Calculated properties

Within PET-MAD, in a cluster expansion on structures that the potential relaxed and DFT didn't, Pd$_{5}$Au$_{4}$Sn (Cmmm) (pair: Au Pd) is found to have a disordering temperature by a learned potential's cluster expansion of 1290 K, a share of antisites at 1000 K by a learned potential's cluster expansion of 17.5 % and an ordering energy by a learned potential's cluster expansion of 84 meV per atom.